{"formula": "Al8BiAs7", "sg": "F-43m", "xc": "r2SCAN+rVV10", "conventional cell volume [Å³]": 1519, "number of formula units Z": 4}
{"formula": "Nb3Co5Ni3", "sg": "Cm", "xc": "MACE-MPA-0 (machine-learned potential)", "volume of the unit cell [Å³]": 277.5, "number of atoms in the cell": 22, "volume per atom [Å³]": 12.61}
{"formula": "NaLi7Mg4Cd4Bi8", "sg": "I-4m2", "xc": "r2SCAN+rVV10", "conventional cell volume [Å³]": 1268, "number of formula units Z": 2, "volume per atom [Å³]": 26.41}
{"formula": "LaYGa2", "sg": "I4/mmm", "xc": "r2SCAN", "unit cell volume (Z = 2) [Å³]": 198.0}
{"formula": "Ni3Si2P2", "sg": "C2/m", "xc": "PBE", "unit cell volume (14 atoms) [Å³]": 181.7}
{"formula": "CsCuF4", "sg": "C2/c", "xc": "r2SCAN+U", "conventional cell volume [Å³]": 404.2, "number of formula units Z": 4}
{"formula": "1T-TaS2", "sg": "P-3m1", "xc": "SCAN+rVV10", "unit cell volume [Å³]": 57.92, "number of formula units Z": 1}
{"formula": "Ba2V4Te3O18", "sg": "C2/c", "xc": "revTPSS", "unit-cell volume [Å³]": 1665, "number of formula units Z": 4}
{"formula": "Pb2GeS3", "sg": "Amm2", "xc": "r2SCAN", "unit cell volume [Å³]": 585.6, "number of atoms in the cell": 24, "volume per atom [Å³]": 24.40}
{"formula": "GaAl2In3P3Sb3", "sg": "Pmm2", "xc": "PBEsol", "unit-cell volume [Å³]": 321.8, "number of atoms in the cell": 12}
{"formula": "Ti2TaGe3", "sg": "P2/c", "xc": "BLYP", "unit-cell volume [Å³]": 218.1, "number of atoms in the cell": 12, "volume per atom [Å³]": 18.18}
{"formula": "ScTiAs2", "sg": "R-3m", "xc": "r2SCAN", "unit-cell volume (hexagonal axes) [Å³]": 225.4, "number of formula units Z": 3}
{"formula": "InSn", "sg": "R-3m", "xc": "PBE", "unit cell volume (hexagonal axes, Z = 3) [Å³]": 170.2}
{"formula": "Co5CuAl6", "sg": "Cmmm", "xc": "EAM (force field)", "conventional cell volume [Å³]": 315.7, "number of formula units Z": 2}
{"formula": "Sn", "sg": "P6_3/mmc", "xc": "PET-MAD-S 1.6 (machine-learned potential)", "unit-cell volume [Å³]": 284.7, "number of atoms in the cell": 8, "volume per atom [Å³]": 35.58}
{"formula": "HfSnO4", "sg": "Cmmm", "xc": "TM", "unit-cell volume (12 atoms) [Å³]": 149.1}
{"formula": "CsCl-type FeAl", "xc": "PBEsol", "unit-cell volume [Å³]": 23.05, "number of atoms in the cell": 2, "volume per atom [Å³]": 11.53}
{"formula": "Al2AsSb", "sg": "P-4m2", "xc": "HSE06", "conventional cell volume [Å³]": 103.9, "number of formula units Z": 1}
{"formula": "NbCrN", "sg": "P4/nmm", "xc": "PET-OMat-S (machine-learned potential)", "volume of the conventional unit cell [Å³]": 68.11, "number of formula units Z": 2, "volume per atom [Å³]": 11.35}
{"formula": "WTa2Mo3", "sg": "Cmm2", "xc": "WC", "unit cell volume [Å³]": 194.6, "number of formula units Z": 2}
{"formula": "RbCu3Se2", "sg": "P-3m1", "xc": "PET-OMAD-S (machine-learned potential)", "cell volume [Å³]": 158.9, "number of formula units Z": 1}
{"formula": "ZnCrO4", "sg": "Cmcm", "xc": "r2SCAN", "unit cell volume (Z = 4) [Å³]": 286.1}
{"formula": "Cs2BaPbCl6", "sg": "P4/mmm", "xc": "PBE+D3", "unit cell volume (10 atoms) [Å³]": 404.0}
{"formula": "Nb", "xc": "vdW-DF2", "unit cell volume [Å³]": 38.41, "number of atoms in the cell": 2, "volume per atom [Å³]": 19.20}
{"formula": "InAlSbAs", "sg": "P3m1", "xc": "PBEsol", "unit cell volume (4 atoms) [Å³]": 114.4}
{"formula": "NaTlBaCl6", "sg": "P312", "xc": "r2SCAN+rVV10", "cell volume [Å³]": 269.5, "number of formula units Z": 1, "volume per atom [Å³]": 29.94}
{"formula": "Te3O4", "sg": "Pmmm", "xc": "PBE+D3", "conventional cell volume (14 atoms) [Å³]": 319.3, "volume per atom [Å³]": 22.81}
{"formula": "Mn3CoB4", "sg": "Imm2", "xc": "r2SCAN", "conventional cell volume (Z = 2) [Å³]": 132.5}
{"formula": "Cu2Se3", "sg": "Fdd2", "xc": "r2SCAN+rVV10", "unit cell volume [Å³]": 813.2, "number of formula units Z": 8}
{"formula": "Mo2Rh5Pt5", "sg": "C2/m", "xc": "r2SCAN", "volume of the unit cell [Å³]": 349.9, "number of formula units Z": 2}
{"formula": "RbCrVCl6", "sg": "P-31c", "xc": "PBEsol", "volume of the unit cell [Å³]": 489.0, "number of formula units Z": 2, "volume per atom [Å³]": 27.17}
{"formula": "Ga3P2Sb", "sg": "P3m1", "xc": "PBEsol+D3(BJ)", "unit cell volume [Å³]": 132.6, "number of atoms in the cell": 6}